Calculated properties

At the MACE-MPA-0 (machine-learned potential) level, GaCu₂Y₂ (space group Cmmm, orthorhombic) shows a cell volume V of 202.8 Å³ and a number of atoms in the cell of 10. According to r2SCAN, RhSbTe (space group P2₁3, cubic) has a cell volume V of 268.2 Å³ and a number of formula units Z of 4. According to AM05, La3CuO6 (space group P2/m) has a cell volume V of 147.1 Å³ and a number of atoms in the cell of 10. According to r2SCAN, PaYS₃ (space group Pnma, orthorhombic) has a cell volume V of 434.8 Å³ and a number of atoms in the cell of 20. At the PBEsol level, HgCdMgSe₃ (space group P3m1, trigonal) shows a cell volume V (6 atoms) of 166.1 Å³ and a volume per atom of 27.68 Å³. According to PET-OMat-S (machine-learned potential), ZnAu₂GeTe₄ (space group I4̄, tetragonal) has a cell volume V of 495.5 Å³ and a number of formula units Z of 2. According to r2SCAN, Fe₄MgCaO₆ (space group C2/m, monoclinic) has a cell volume V of 249.7 Å³ and a number of formula units Z of 2. According to PBE, InScN₂ (space group P3m1, trigonal) has a cell volume V of 60.82 Å³ and a number of atoms in the cell of 4. At the r2SCAN level, W₃Nb (space group Fm3̄m, cubic) shows a cell volume V (16 atoms) of 261.0 Å³. At the r2SCAN level, Hf₈C₂O (space group C2/m, monoclinic) shows a cell volume V (22 atoms) of 380.6 Å³ and a volume per atom of 17.30 Å³. At the r2SCAN level, Co₉NdSi₄ (space group I4/mcm, tetragonal) shows a cell volume V of 684.9 Å³ and a number of atoms in the cell of 56. At the r2SCAN+rVV10 level, AlCsAs₂S₅ (space group C222₁, orthorhombic) shows a cell volume V (36 atoms) of 1087 Å³. At the r2SCAN level, Ba(IO₃)₂·H₂O (space group C2/c, monoclinic) shows a cell volume V of 719.5 Å³, a number of atoms in the cell of 48 and a volume per atom of 14.99 Å³. According to mBEEF, IrAsTe (space group Pmn2₁, orthorhombic) has a cell volume V (6 atoms) of 119.7 Å³ and a volume per atom of 19.96 Å³. At the SevenNet-l3i5 (machine-learned potential) level, AlGa₃NAs₃ (space group P3m1, trigonal) shows a cell volume V of 165.2 Å³ and a number of formula units Z of 1. According to r2SCAN, SnZnSc (space group P6₃/mmc, hexagonal) has a cell volume V of 118.8 Å³ and a number of atoms in the cell of 6. According to PET-OMat-S (machine-learned potential), V₂S₅ (space group C2/c, monoclinic) has a cell volume V (Z = 4) of 508.0 Å³. At the HISS level, Ba2AuCuP2 (space group P-6m2) shows a cell volume V (Z = 1) of 147.4 Å³. According to r2SCAN, AuPt (space group R3̄m, rhombohedral) has a cell volume V (hexagonal axes) of 97.77 Å³, a number of formula units Z of 3 and a volume per atom of 16.29 Å³. According to HSEsol, Al₂CaTe₄ (space group I4̄, tetragonal) has a cell volume V (14 atoms) of 457.1 Å³. According to rigid-ion Morse (force field), Mg₂Sr₂BaO₅ (space group C2/m, monoclinic) has a cell volume V of 292.4 Å³ and a number of atoms in the cell of 20. At the r2SCAN+rVV10 level, Sc₆Mg₂N (space group Fm3̄m, cubic) shows a cell volume V of 758.5 Å³, a number of atoms in the cell of 36 and a volume per atom of 21.07 Å³. At the PET-MAD-S 1.6 (machine-learned potential) level, galena (PbS) shows a cell volume V of 214.3 Å³ and a number of formula units Z of 4. At the PBEsol level, delta-NbN shows a cell volume V (8 atoms) of 83.92 Å³. At the r2SCAN level, RbAlSe2 (space group I4/mcm) shows a cell volume V (Z = 4) of 452.1 Å³. According to r2SCAN, AlGaCu₂S₄ (space group I4̄, tetragonal) has a cell volume V of 295.2 Å³, a number of formula units Z of 2 and a volume per atom of 18.45 Å³. According to r2SCAN+SOC, rhombohedral AlLaO₃ (space group R3̄c, rhombohedral) has a cell volume V (hexagonal axes) of 327.2 Å³, a number of atoms in the cell of 30 and a volume per atom of 10.91 Å³. At the r2SCAN level, ScLuSe₂ (space group P4/mmm, tetragonal) shows a cell volume V of 85.20 Å³ and a number of atoms in the cell of 4. At the PET-OMat-S (machine-learned potential) level, Ti (space group Fm3̄m, cubic) shows a cell volume V of 68.91 Å³ and a number of atoms in the cell of 4. At the PBEsol level, Cr₂NiMgO₈ (space group C2/m, monoclinic) shows a cell volume V (24 atoms) of 276.7 Å³ and a volume per atom of 11.53 Å³. According to PBEsol, Ga₃AgBa (space group Fmm2, orthorhombic) has a cell volume V (20 atoms) of 444.3 Å³ and a volume per atom of 22.21 Å³. According to r2SCAN+rVV10, TiNi4 (space group I4/m) has a cell volume V of 111.8 Å³, a number of atoms in the cell of 10 and a volume per atom of 11.18 Å³.